Computed values

Q: What does DFT (r2SCAN) give for GaAl3N4 (space group Pmn21)?
A: The volume of the conventional unit cell (16 atoms) is 170.4 Å³.

Q: What does WC give for orthorhombic InAgRb$_{4}$H$_{8}$ (space group Cmmm)?
A: The unit-cell volume (28 atoms) is 615.4 Å³ and the volume per atom is 21.98 Å³.

Q: What does rVV10 give for trigonal Ge$_{3}$Ga$_{3}$Sb$_{3}$SeS$_{2}$ (space group P31m)?
A: The conventional cell volume (12 atoms) is 325.8 Å³.

Q: What does rev-vdW-DF2 give for monoclinic HfSbS$_{4}$ (space group C2/m)?
A: The unit cell volume (12 atoms) is 276.6 Å³.

Q: What does DFT (r2SCAN) give for ScAlCO (space group R-3m)?
A: The cell volume (hexagonal axes) is 278.4 Å³, the number of atoms in the cell is 24 and the volume per atom is 11.60 Å³.

Task: estimate the MACE-MPA-0 (machine-learned potential) result for Pb2SeTe (space group R-3m).
Answer: volume of the conventional unit cell (hexagonal axes) 393.2 Å³ and number of atoms in the cell 12

Q: What does DFT (r2SCAN) give for tetragonal GeScBiTe$_{4}$ (space group I-4m2)?
A: The unit-cell volume (Z = 2) is 444.8 Å³.

Task: estimate the r2SCAN+U result for rhombohedral CeCr$_{3}$B$_{4}$O$_{12}$ (space group R32).
Answer: unit-cell volume (hexagonal axes) 597.0 Å³, number of formula units Z 3 and volume per atom 9.950 Å³